Computed values

- MgF2 (magnesium fluoride) [I41/amd, no. 141], temp. 600 K: r²SCAN frequency below which heat is carried (50%) 116 cm-1, frequency below which heat is carried (90%) 312 cm-1